r2SCAN run on Bi3Au8Ba in #156 finished: ΔE_hull = 71 meV/atom, cohesion energy = 3.20 eV per atom, electronic density of states at the Fermi level N(EF) = 0.23 per eV per atom, γ_band = 6.6 mJ/(mol K²), volumetric mass density = 14.29 g cm⁻³, ΔHf (incl. SOC) = -0.154 eV per atom
r2SCAN+rVV10 run on La6As5P in #12 finished: ΔE_hull = 2 meV/atom, cohesion energy = 5.52 eV per atom, electronic density of states at the Fermi level N(EF) = 0.016 per eV per atom, γ_band = 0.5 mJ/(mol K²), volumetric mass density = 5.88 g cm⁻³